Computed values

Sc2GaF9 (P-3m1) by r2SCAN -> magnetic moment 0.00 μB per formula unit
Zr8ZnSn2 (C2/m) by r2SCAN -> total magnetic moment 0.93 μB per formula unit
NH4FeF4 (I-4c2) by r2SCAN -> total magnetic moment per formula unit 0.00 μB
NaFeO3 (Pm-3m) by r2SCAN+U -> total magnetic moment 4.34 μB per formula unit
LiN (I-4m2) by r2SCAN -> net magnetic moment 0.00 μB/formula unit
RaGa2Te4 (I422) by r2SCAN+rVV10 -> total magnetic moment per formula unit 0.00 μB
HfTa6TeO20 (P-4m2) by HSE06 -> total magnetic moment 0.00 μB/formula unit
Sn2NbTe6 (P2) by r2SCAN+rVV10 -> magnetic moment 0.00 μB/formula unit
Co3Pt2Ni (P3m1) by optB86b-vdW (remark: another spin order may be lower) -> net magnetic moment 6.44 μB per formula unit
Zn28PdO30 (P3) by r2SCAN -> total spin moment 0.00 μB per formula unit
LaY2SiO5N (Cmc2_1) by r2SCAN -> total magnetic moment 0.00 μB per formula unit
ZrRuCoGe (F-43m) by LDA (remark: another spin order may be lower) -> magnetic moment 0.74 μB/formula unit